Computed values

1. TlEr3Te2 [Immm]: r2SCAN+rVV10 shear modulus 36 GPa, Young's modulus 91 GPa
2. Ag6InBr12 [R-3]: r2SCAN+rVV10 shear modulus 8.8 GPa, Young's modulus 23.9 GPa, Poisson ratio 0.36, density 5.46 g/cm³, hydrostatic bulk modulus 26.6 GPa, universal anisotropy index 0.89
3. BiCoMg14 [P-6m2, #187]: r²SCAN shear modulus 21.1 GPa, Young's modulus 54.4 GPa, Poisson ratio 0.29, density 2.88 g/cm³, hydrostatic bulk modulus 42.3 GPa, universal anisotropy index 0.13
4. Ca2Au3Sb [Pmm2]: r²SCAN shear modulus 25.4 GPa, Young's modulus 67.2 GPa, Poisson ratio 0.32, density 9.43 g/cm³, hydrostatic bulk modulus 55.1 GPa, universal anisotropy index 0.60